First-principles data

crystal & symmetry & case & functional & remark & result \\
\hline
Sr3AlO & Pm-3m & neutral O vacancy, 40-atom cell, from the pure elements & OFR2 & doubtful & ΔE$_f$ 6.23 eV \\
Ba2VSi2O8 & P4bm & - & DFT (r2SCAN) & the magnetic order is undecided & largest atomic magnetic moment 0.70 μ_B; volume magnetization μ$_{0M}$ 0.00 T; energy of the lowest non-ferromagnetic order relative to the ferromagnetic state 0.0 meV per magnetic atom \\
tetragonal Ni$_{12}$InSb$_3$ & P4/mmm, no. 123 & - & DFT (r2SCAN) & - & calculated E$_g$ (with SOC) 0.00 eV \\
BeZnGe2As4 & I-4 & Al on Zn's site & hybrid DFT (HSE06) & - & (0/+1) charge transition level above the VBM 1.28 eV; (0/+1) charge transition level below the CBM 0.02 eV \\